Calculated properties

Crystal	Space group	System	Theory	Remark	Result	measured
Fe2O5Sr3	Immm, orthorhombic	-	r2SCAN+rVV10	-	calculated band gap 0.75 eV	-
Mn3Ni6S4Se4	R3m, rhombohedral	-	DFT (PBE)	-	shear modulus 47 GPa; E-modulus 120 GPa	-
MoO3·H2O	P-1	-	r2SCAN+rVV10	-	net spin moment 0.00 μB per atom	-
orthorhombic BaCl2	Pnma	-	HSE06 hybrid DFT	-	calculated band gap 6.35 eV	-
Ca(N3)2	I422	-	r2SCAN meta-GGA	-	formation energy from the elements -0.17 eV/atom	Ca(N3)2 (Fddd): formation enthalpy = 3.5 kcal/mol (298 K)
F6H2NaO6P3	P1, triclinic	-	r2SCAN+rVV10	-	formation energy from the elements -2.39 eV/atom	-
Heusler GaNi2Ti	-	-	DFT (PBEsol)	-	elastic stiffness c44 103.2 GPa; Poisson's ratio (Voigt–Reuss–Hill average) 0.357; longitudinal sound speed in the polycrystalline material 5.761 km s⁻¹; polycrystalline shear wave velocity 2.715 km s⁻¹; θD from elastic constants 394.6 K	-
Br2F4MgPb2	P4mm, tetragonal	-	r2SCAN+rVV10	-	net spin moment 0.00 μB per atom	-
WS2–MoS2 alloy (40% MoS2) doped with Nb to 10^20.55 cm⁻³, grown at 1100 °C, anion share 0.85 and a hydrogen partial pressure of 10^−2 bar, with a post-growth anneal at 500 °C	-	-	HSE06 defect energies with mass action	hydrogen from H2 or its compound with the anion, whichever gives it the lower chemical potential	decimal logarithm of the hole number density per cubic centimetre 20.55; log₁₀ of the solubility C_sol in cm⁻³ 20.68; supersaturation of the dopant -0.0945 eV	-
NiHfCl6	R-3	-	r2SCAN+U	-	net spin moment 0.00 μB per atom	-
LiOH·H2O	C2/m, monoclinic	-	HSE06 hybrid DFT	-	calculated Eg^dir 6.94 eV	-
CaF8Sr3	Pm-3m, cubic	-	DFT (PBEsol)	-	Hill-averaged shear modulus GH 35.56 GPa; Young's modulus (Voigt–Reuss–Hill average) 92.35 GPa; highest phonon frequency at q = 0 for the cell used in the calculation 365.4 cm^-1; ΔE_mix vs. Fm-3m CaF2 and Fm-3m SrF2 10.38 meV atom⁻¹; Poisson's ratio (Voigt–Reuss–Hill average) 0.299; longitudinal sound speed in the polycrystalline material 5.488 km s⁻¹	-
CaCdIP	P63mc, hexagonal	gap: HSE06, wavelength: 589, thickness: 500	an independent-particle absorption spectrum (r2SCAN, shifted to HSE06's gap)	-	calculated absorption onset relative to the band gap 0.04 eV; real refractive index (589 nm) 2.80; 589 nm birefringence 0.258	-
CdO7S2	P21/c, monoclinic	-	r2SCAN meta-GGA	-	formation energy from the elements -1.42 eV/atom	-
Co3F8	P2, monoclinic	-	r2SCAN+U	-	mass per unit volume 4.06 g/cm³; E_hull (compound itself excluded from the hull) 45 meV atom⁻¹	-
BeSe3Si	P42/mnm, tetragonal	-	HSE06 hybrid DFT	-	calculated band gap 2.58 eV	-
CoTe	P63/mmc, hexagonal	-	DFT (PBEsol)	without LO-TO splitting	highest Γ-point phonon frequency 244 cm^-1	-
rhombohedral CsF3Pb	-	-	r2SCAN meta-GGA	-	static εr 13.8	-
trigonal F6GeK2	-	-	HSE06+D3	-	calculated Eg^dir 8.86 eV; mass per unit volume 3.52 g/cm³; E_hull (compound itself excluded from the hull) -66 meV atom⁻¹	density = 3.32 g/cm³
Tb2Rh3In	R-3m	-	a learned potential, at 300 K with vibrations, on a structure that the potential relaxed and DFT didn't	-	V(300 K) from an ML potential including phonons 18.98 A^3/atom	-
BeOsSi	P4/nmm, tetragonal	-	r2SCAN meta-GGA	-	shear modulus 172 GPa; E-modulus 415 GPa	-
HfSTe	P3m1, trigonal	two-dimensional (2D) nanosheet, number of layers: 2	PBE+D3(BJ)	-	cleavage energy Ecl 0.45 J m-2	-
Ge2SiSn	Pmn21, orthorhombic	Ge_Si[0] center, calculated in a cell of 32 atoms	DFT (PBEsol)	-	density of states within about 0.4 eV of the Fermi energy 0.058 states/eV per atom	-
Al4CuTi	I-4m2, tetragonal	N_i[0] center, relative to the pure elements, supercell of 24 atoms	DFT (PBEsol)	doubtful: it includes the strain energy of another functional's geometry	energy of formation -0.65 eV	-
alpha-Fe2O3	R-3c, rhombohedral	double counting: following, kelvin: 600	PBEsol+DMFT at 600 K	-	magnetic-ion character at the poorer band edge in DMFT, set to 0 if gapless or if a wide band determines the gap 43 %	-
Ba2O8Pt3	R-3m, rhombohedral	-	r2SCAN meta-GGA	-	four-phonon contribution to the total scattering rate of heat-carrying phonons at 300 K (BTE, r2SCAN) 3 %	-
AgKTe2	P4/mbm, tetragonal	-	r2SCAN meta-GGA	-	volume 34.2 A^3/atom	-
In7Pd3	Im-3m, cubic	-	r2SCAN meta-GGA	-	mass per unit volume 8.69 g/cm³; E_hull (compound itself excluded from the hull) -24 meV atom⁻¹; cohesive energy 3.37 eV/atom; electronic DOS g(EF) 0.17 per eV per atom	-
Rb2S3Si	C2/m, monoclinic	-	derived from G0W0 with the Bethe-Salpeter equation (from r2SCAN)	-	calculated optical bandgap mismatch relative to a target of 3.9 eV 0.08 eV	-
LiNiO6Sr2	R-3m, rhombohedral	-	r2SCAN+U	-	mass per unit volume 4.90 g/cm³; E_hull (compound itself excluded from the hull) 217 meV atom⁻¹; electronic DOS g(EF) 0.40 per eV per atom	-
Cd2Li2O9W2	P-3c1, trigonal	-	r2SCAN meta-GGA	-	formation energy from the elements -2.08 eV/atom	-
BiNi9	C2/m, monoclinic	-	r2SCAN meta-GGA	the magnetic order is undecided	maximum on-site magnetic moment 0.82 μB; spontaneous magnetization 0.54 T; absolute spin polarisation at the Fermi level 69 %; FM stabilisation energy against the most favourable competing order 0.0 meV per magnetic atom	-